Computed values

SrMg2In4 (I4/mmm); DFT-r2SCAN; density of states at the Fermi level 0.41 per eV per atom
Ba₂PtCu₆Ga (R3̄m); DFT-r2SCAN; density of states at the Fermi level 0.36 per eV per atom
SrCa₂Ga₂Si₂ (Immm); DFT-r2SCAN; density of states at the Fermi level 0.23 per eV per atom
V₃Mo₂Al (P4/mmm); DFT-r2SCAN; density of states at the Fermi level 0.65 per eV per atom
Tm5Os4Ge10 (P4/mbm); DFT-r2SCAN; density of states at the Fermi level 0.48 per eV per atom
Rh₂CuGa (P4/mmm); DFT-r2SCAN; density of states at the Fermi level 1.08 per eV per atom
Ta₄CSe₅ (C2/m); DFT-r2SCAN; density of states at the Fermi level 0.21 per eV per atom
CaCu₂Si₂ (P4/nmm); DFT-r2SCAN; density of states at the Fermi level 0.33 per eV per atom
Y₂RhIr (Fm3̄m); DFT-r2SCAN; density of states at the Fermi level 0.35 per eV per atom
Sr₂Pt₂Ge (C2/c); DFT-r2SCAN; density of states at the Fermi level 0.46 per eV per atom
Ce₃Pd₃Bi₄ (I4̄3d); r2SCAN+rVV10; density of states at the Fermi level 0.86 per eV per atom
Ca₃Y₂Pt₄ (P2₁/c); DFT-r2SCAN; density of states at the Fermi level 0.44 per eV per atom
CrSbSe₄ (C2/m); r2SCAN+rVV10; density of states at the Fermi level 0.19 per eV per atom
KNiUS₃ (Cmcm); DFT-r2SCAN; density of states at the Fermi level 0.26 per eV per atom
AuGeTe (Pca21); DFT-r2SCAN; density of states at the Fermi level 0.48 per eV per atom
Ta₂S₃ (P2₁/m); DFT-r2SCAN; density of states at the Fermi level 0.45 per eV per atom
Ti₄TaPd₃ (Pmmm); DFT-r2SCAN; density of states at the Fermi level 0.93 per eV per atom
ZrRu₃Al₂ (P4/mmm); DFT-r2SCAN; density of states at the Fermi level 0.61 per eV per atom
Zr11Sb18 (I-42d); DFT-r2SCAN; density of states at the Fermi level 0.30 per eV per atom
Ba2In3Ga (Cm); DFT-r2SCAN; density of states at the Fermi level 0.18 per eV per atom
In₂S (P31m); r2SCAN+rVV10; density of states at the Fermi level 0.11 per eV per atom
EuAu₅ (P6/mmm); DFT-r2SCAN; density of states at the Fermi level 0.41 per eV per atom
Ba₂In₁₅Sn₂ (R3̄m); DFT-r2SCAN; density of states at the Fermi level 0.43 per eV per atom
Al₂SbO₆ (P4₂/mnm); DFT-r2SCAN; density of states at the Fermi level 0.41 per eV per atom
Mg3ZrAg4 (P4/mmm); DFT-r2SCAN; density of states at the Fermi level 0.39 per eV per atom
K₃Ag₂PuBr₉ (C2/m); r2SCAN+U; density of states at the Fermi level 0.39 per eV per atom
V₅Ru₆Ga (Cmmm); DFT-r2SCAN; density of states at the Fermi level 0.70 per eV per atom
YScMg₁₄ (P4/mmm); DFT-r2SCAN; density of states at the Fermi level 0.53 per eV per atom
Ti₅MoNi₄ (P4/mmm); DFT-r2SCAN; density of states at the Fermi level 0.90 per eV per atom
WPdPt₂ (P4/mmm); DFT-r2SCAN; density of states at the Fermi level 0.79 per eV per atom
Sc₂Mn₄Si₃C₃ (C2/c); DFT-r2SCAN; density of states at the Fermi level 0.32 per eV per atom
V₆PtAu (Pm3̄); DFT-r2SCAN; density of states at the Fermi level 0.85 per eV per atom